Calculated properties

Within r2SCAN, intermetallic TmPdZn (space group P-62m) is found to have a formation energy per atom of -0.80 eV atom⁻¹. scandium ruthenium telluride (Sc7Ru2Te2) (space group Imm2) was studied in r2SCAN, where its Sc 3d PDOS at E_F (states/eV/Sc atom) equals 0.60, its Ru 4d PDOS at E_F (states/eV/Ru atom) equals 0.27, its Te 5s PDOS at E_F (states/eV/Te atom) equals 0.007 and its Te 5p PDOS at E_F (states/eV/Te atom) equals 0.070. A nitrogen-on-selenium substitution in SiAs4Se8 (space group F-43m) (reduced coordinates (0.12, 0.12, 0.12), position 16e) was studied in HSE06, where its (0/-1) thermodynamic transition level above the valence band edge equals 0.01 eV and its (0/-1) thermodynamic transition level below the conduction band edge equals 1.02 eV. Within MGGAC, a neutral H interstitial in HfTa4Nb2C7 (space group P-1) (28-atom cell) is found to have an average DOS within approximately ±0.4 eV of the Fermi level of 0.260 states/eV per atom. Within r2SCAN, titanium copper aluminum nitride (Ti4CuAlN2) (space group P-6m2) is found to have an interband ε_2 averaged over 800–2500 nm of 36. LiFeP (space group P4/nmm) was studied in r2SCAN, where its optical absorption per unit volume of a small spherical particle in water between 400 and 700 nm equals 15 μm²/μm³ and its optical absorption per unit volume of a small spherical particle in water between 700 and 1350 nm equals 3.5 μm²/μm³. Pt6Sr2SiAs (space group R-3m) was studied in r2SCAN, where its average partial charge on strontium by Bader partitioning equals 1.49 e, its average partial charge on platinum by Bader partitioning equals -0.78 e, its average partial charge on silicon by Bader partitioning equals 1.60 e and its average partial charge on arsenic by Bader partitioning equals 0.08 e. V2AsC (space group P63/mmc) was studied in r2SCAN, where its phonon resistivity ρ_ph perpendicular to c at T = 300 K equals 35.50 μΩ cm, its ρ_c (phonon-limited, 300 K) equals 22.20 μΩ cm, its e-ph coupling constant equals 0.484 and its electronic mean free path at T = 300 K equals 4.334 nm. As measured, V2AsC (P63/mmc) has a resistivity of 64 μΩ cm (211 MAX phase, 300 K). Ca3Pd2Ag (space group P4/mmm) was studied in r2SCAN, where its C11 equals 87.6 GPa, its C12 equals 37.7 GPa, its C13 equals 36.9 GPa, its C33 equals 78.1 GPa, its C44 equals 25.1 GPa and its C66 equals 24.5 GPa. Within r2SCAN, Ti2Al4C5 (space group R-3m) is found to have an interband ε_2 at 0.5 eV of 6.0, an interband ε_2 at 0.75 eV of 14, an interband ε_2 at 1 eV of 11, an interband ε_2 at 1.25 eV of 9.7, an interband ε_2 at 1.5 eV of 14 and an interband ε_2 at 2 eV of 10. Within r2SCAN, intermetallic Fe4Pt5Al (space group P4/mmm) is found to have an average volume of iron atoms by Bader partitioning of 10.2 Å3, an average volume of platinum atoms by Bader partitioning of 18.9 Å3 and an average volume of aluminum atoms by Bader partitioning of 4.4 Å3. Within r2SCAN, Co2TiIn (space group P4/mmm) is found to have a largest sphere-integrated spin magnetic moment of 1.30 μB. Within r2SCAN+rVV10 shifted to the HSE06 gap, lanthanum copper bromide (LaCuBr4) (space group C2/c) is found to have a static index of refraction (electronic only) of 1.98, an electronic contribution to the dielectric constant of 3.93, a refractive index at a wavelength of 589 nm of 2.04, a long-wavelength Δn of 0.080, a birefringence (λ = 589 nm) of 0.091 and a ν_d of 25. Within r2SCAN, intermetallic Sr2RhPdAl6 (space group R-3m) is found to have a G-modulus of 46.2 GPa, a modulus of elasticity of 116 GPa, a Poisson ratio of 0.25, a ρ_calc of 4.21 g/cm3, a bulk modulus of 78.5 GPa and a universal elastic anisotropy index of 0.40. hafnium titanium phosphide (Hf2TiP2) (space group P4/mbm) was studied in r2SCAN, where its formation energy per atom equals -1.21 eV atom⁻¹. Within r2SCAN+rVV10, orthorhombic GeAsSe(001) covered by tetragonal NbP(001), coincidence cell 2 is found to have a shortest interfacial contact distance of 2.60 Å and an interface dipole (ID) of -0.497 eV. Within r2SCAN+U+rVV10, BiCu3O2(SeO3)2Cl (space group Pmmn) is found to have a Bi-site V_zz of -36.9 ×10²¹ V/m², an asymmetry parameter η of the Bi EFG tensor of 0.83, a Bi quadrupolar coupling magnitude of 377 MHz, a highest Bi NQR frequency of 59.1 MHz, a Se-site V_zz of -37.1 ×10²¹ V/m² and an asymmetry parameter η of the Se EFG tensor of 0.09. Within r2SCAN, sulvanite NbCu3Se4 is found to have a conduction-band Fröhlich electron–phonon coupling constant of 0.118, an electron polaron binding energy of 3.9 meV, a polaron-renormalized electron effective mass of 1.1 m_e, a dimensionless Fröhlich hole–phonon coupling constant of 0.096, a polaron binding energy E_p (holes) of 3.2 meV and an effective mass of the hole polaron of 0.79 m_e. Within r2SCAN shifted to the HSE06 gap, TlMgIO6 (space group P312) is found to have a calculated energy difference ΔE (absorption onset minus band gap) of 0.40 eV, a direct absorption edge (α = 10 μm⁻¹) of 3.66 eV, a direct absorption coefficient at 589 nm of 0.00 per μm and an ideal solar cell efficiency for a 0.5 μm thick absorber with direct absorption only of 11.8 %. Within r2SCAN, Ti4MoRh3 (space group I4/mmm) is found to have an interband ε_2 at 0.5 eV of 62, an interband ε_2 at 0.75 eV of 36, an interband ε_2 at 1 eV of 34, an interband ε_2 at 1.25 eV of 36, an interband ε_2 at 1.5 eV of 32 and an interband ε_2 at 2 eV of 32. Within LDA, Ca2P2O7 (space group C2/m) (remark: doubtful: it includes the strain energy of another functional's geometry) is found to have a formation energy per atom of -3.14 eV atom⁻¹. Measurements on Ca2P2O7 (phase not stated) find a formation enthalpy of -3338.8 kJ/mol, or -3.1458 eV/atom (single crystal, 298 K). Within PBEsol, lithium vanadium sulfide (LiVS3) (space group Cm) is found to have a bulk modulus B_0 of 20 GPa. intermetallic Mg2InBi2 (space group P2_1/m) was studied in r2SCAN+rVV10, where its In-site V_zz equals -7.35 ×10²¹ V/m², its asymmetry parameter η of the In EFG tensor equals 0.65, its In quadrupolar coupling magnitude equals 137 MHz and its highest In NQR frequency equals 22.1 MHz. Within r2SCAN+SOC, a (100)-oriented surface of intermetallic Au3GaSn (space group P2_1/m) (film thickness 10.9 Å) is found to have an average DOS within approximately ±0.2 eV of the Fermi level of 0.322 states/eV per atom. In3O3N (space group Ima2) was studied in r2SCAN, where its cell volume per atom equals 13.7 Å³/atom. intermetallic Sc2Cu3Ag (space group P4mm) was studied in r2SCAN, where its G-modulus equals 43.7 GPa, its modulus of elasticity equals 115 GPa, its Poisson ratio equals 0.32, its ρ_calc equals 6.81 g/cm3, its bulk modulus equals 108 GPa and its universal elastic anisotropy index equals 1.4. Within r2SCAN, Ba3B2N4 (space group P2_12_12_1) is found to have a hydrostatic pressure coefficient of the energy gap of -6.8 meV/GPa, a calculated volume deformation potential of the band gap a_V of 0.41 eV, a calculated logarithmic volume derivative of the minimum direct bandgap of 0.11 eV and a bulk modulus of 59.3 GPa. intermetallic BaTi3Bi4 (space group Fmmm) was studied in r2SCAN+rVV10, where its formation energy per atom equals -0.55 eV atom⁻¹. Within r2SCAN, YNi4Ga8 (space group I4/mmm) is found to have a real permittivity ε′ at 633 nm of 1.7 and an imaginary permittivity ε″ at 633 nm of 19. Within r2SCAN, intermetallic Ba4Mg3Au2 (space group C2/m) is found to have an average volume of barium atoms by Bader partitioning of 38.6 Å3, an average volume of magnesium atoms by Bader partitioning of 25.8 Å3 and an average volume of gold atoms by Bader partitioning of 46.5 Å3. The (110) surface of NiCuAl (space group P4mm) (no spin) was studied in r2SCAN, where its surface formation energy equals 1.70 J/m^2. Within r2SCAN, HfNiRhIr (space group Pmmm) is found to have an interband ε_2 at 0.5 eV of 35, an interband ε_2 at 0.75 eV of 45, an interband ε_2 at 1 eV of 40, an interband ε_2 at 1.25 eV of 33, an interband ε_2 at 1.5 eV of 24 and an interband ε_2 at 2 eV of 17.